r2SCAN+rVV10 and r2SCAN gives AlCu2BiSe4 [I-42m, tetragonal] a largest longitudinal piezoelectric stress constant of 0.71 C/m2, an absolute hydrostatic piezoelectric constant dh of 0.0 pC/N, a max. thickness-mode k² of 5.6 % and a maximum e31,f of a clamped film of 1.60 C/m2.
r2SCAN+rVV10 and r2SCAN gives Au2SrSiSe4 [I222, orthorhombic] a largest longitudinal piezoelectric stress constant of 0.60 C/m2, an absolute hydrostatic piezoelectric constant dh of 0.0 pC/N, a longitudinal g_max of 204 mV m/N, a max. thickness-mode k² of 5.0 % and a maximum e31,f of a clamped film of 1.08 C/m2.
r2SCAN and HSE06 gives Nb4Li3O12 [P1, triclinic] a largest longitudinal piezoelectric stress constant of 5.07 C/m2, an effective d33 along the optimum direction of 50.4 pC/N, a largest shear piezoelectric modulus d of 108 pC/N, an absolute hydrostatic piezoelectric constant dh of 10.6 pC/N, a longitudinal g_max of 92.5 mV m/N and a max. thickness-mode k² of 36.2 %.
r2SCAN+rVV10 and r2SCAN gives MoZnTeO6 [P2_12_12, orthorhombic] a largest longitudinal piezoelectric stress constant of 0.07 C/m2, an effective d33 along the optimum direction of 1.3 pC/N, a largest shear piezoelectric modulus d of 5.6 pC/N, an absolute hydrostatic piezoelectric constant dh of 0.0 pC/N, a longitudinal g_max of 9.5 mV m/N and a max. thickness-mode k² of 0.0 %.
r2SCAN+rVV10 and r2SCAN predicts that Bi5AgSe8 [F-43m, cubic] has a largest longitudinal piezoelectric stress constant of 0.01 C/m2, an effective d33 along the optimum direction of 1.0 pC/N, a largest shear piezoelectric modulus d of 1.7 pC/N, an absolute hydrostatic piezoelectric constant dh of 0.0 pC/N, a longitudinal g_max of 4.4 mV m/N and a max. thickness-mode k² of 0.0 %.
DFT (r2SCAN) gives BaAu2F8 [I-4] a largest longitudinal piezoelectric stress constant of 0.21 C/m2, an absolute hydrostatic piezoelectric constant dh of 0.0 pC/N, a max. thickness-mode k² of 2.3 %, a maximum TSM electromechanical coupling k² of 7.0 %, a maximum e31,f of a clamped film of 0.29 C/m2 and a maximum thin-film energy harvesting figure of merit of 1.7 GPa.
DFT (r2SCAN) gives TiSrSi3O9 [P-6c2, hexagonal] a largest longitudinal piezoelectric stress constant of 0.07 C/m2, an effective d33 along the optimum direction of 0.6 pC/N, a largest shear piezoelectric modulus d of 1.2 pC/N, an absolute hydrostatic piezoelectric constant dh of 0.0 pC/N, a longitudinal g_max of 6.5 mV m/N and a max. thickness-mode k² of 0.0 %.
r2SCAN+rVV10 and r2SCAN predicts that Au2BaGeSe2S2 [C2, monoclinic] has a largest longitudinal piezoelectric stress constant of 0.19 C/m2, an effective d33 along the optimum direction of 5.9 pC/N, an absolute hydrostatic piezoelectric constant dh of 0.3 pC/N, a longitudinal g_max of 46.6 mV m/N, a max. thickness-mode k² of 0.6 % and a maximum TSM electromechanical coupling k² of 2.4 %.
r2SCAN+rVV10 and r2SCAN gives hafnium pentatelluride (HfTe5) [Cm, monoclinic] a largest longitudinal piezoelectric stress constant of 2.08 C/m2, an effective d33 along the optimum direction of 41.6 pC/N, a largest shear piezoelectric modulus d of 90.8 pC/N, an absolute hydrostatic piezoelectric constant dh of 18.3 pC/N, a longitudinal g_max of 92.5 mV m/N and a max. thickness-mode k² of 4.8 %.
DFT (r2SCAN) predicts that Sn2IF3 [C222_1, orthorhombic] has a largest longitudinal piezoelectric stress constant of 0.03 C/m2, an effective d33 along the optimum direction of 1.3 pC/N, a largest shear piezoelectric modulus d of 13.1 pC/N, an absolute hydrostatic piezoelectric constant dh of 0.0 pC/N, a longitudinal g_max of 5.8 mV m/N and a max. thickness-mode k² of 0.0 %.
DFT (r2SCAN) predicts that Cu2In2TeS3 [C2] has a largest longitudinal piezoelectric stress constant of 0.22 C/m2, an effective d33 along the optimum direction of 2.9 pC/N, a largest shear piezoelectric modulus d of 5.9 pC/N, an absolute hydrostatic piezoelectric constant dh of 0.6 pC/N, a longitudinal g_max of 24.9 mV m/N and a max. thickness-mode k² of 0.4 %.
DFT (r2SCAN) gives Na3AsS3 [P213] a largest longitudinal piezoelectric stress constant of 0.11 C/m2, an effective d33 along the optimum direction of 3.6 pC/N, a largest shear piezoelectric modulus d of 6.2 pC/N, an absolute hydrostatic piezoelectric constant dh of 0.0 pC/N, a longitudinal g_max of 40.5 mV m/N and a max. thickness-mode k² of 0.3 %.
r2SCAN+rVV10 and r2SCAN gives IrNbSe4 [Cm, monoclinic] a largest longitudinal piezoelectric stress constant of 0.48 C/m2, an absolute hydrostatic piezoelectric constant dh of 6.2 pC/N, a max. thickness-mode k² of 0.9 % and a maximum e31,f of a clamped film of 0.62 C/m2.
DFT (r2SCAN) predicts that rubidium calcium carbonate fluoride (RbCa(CO3)F) [P-62m, hexagonal] has a largest longitudinal piezoelectric stress constant of 0.07 C/m2, an effective d33 along the optimum direction of 1.1 pC/N, a largest shear piezoelectric modulus d of 2.2 pC/N, an absolute hydrostatic piezoelectric constant dh of 0.0 pC/N, a longitudinal g_max of 15.0 mV m/N and a max. thickness-mode k² of 0.1 %.
r2SCAN and HSE06 predicts that Zr3Gd4O12 [P1, triclinic] has a largest longitudinal piezoelectric stress constant of 1.20 C/m2, an effective d33 along the optimum direction of 7.7 pC/N, a largest shear piezoelectric modulus d of 9.6 pC/N, an absolute hydrostatic piezoelectric constant dh of 4.3 pC/N, a longitudinal g_max of 35.5 mV m/N and a max. thickness-mode k² of 2.8 %.
DFT (r2SCAN) gives ordered BeGe0.5Si0.5P2 [I-4, tetragonal] a largest longitudinal piezoelectric stress constant of 0.17 C/m2, an effective d33 along the optimum direction of 1.0 pC/N, a largest shear piezoelectric modulus d of 1.8 pC/N, an absolute hydrostatic piezoelectric constant dh of 0.0 pC/N, a longitudinal g_max of 10.5 mV m/N and a max. thickness-mode k² of 0.1 %.